Calculated properties

| compound | symmetry | functional | result |
|---|---|---|---|
| ordered Cs₀.₅Rb₀.₅CaBi | P4mm | PET-OMat-S (machine-learned potential) | unit cell volume 272.0 Å³; number of atoms in the cell 6 |
| ordered Cd₀.₅Hg₀.₂₅Zn₀.₂₅Te₀.₇₅S₀.₂₅ | Pmm2 | DFT (PBEsol) | unit cell volume 239.2 Å³; number of atoms in the cell 8 |
| Nb₈Pb | I4/mmm | hybrid DFT (HSE06) | unit cell volume (18 atoms) 333.9 Å³ |
| Cd2MgN2 | I4/mmm | DFT (PBEsol) | unit cell volume 149.9 Å³; number of formula units Z 2 |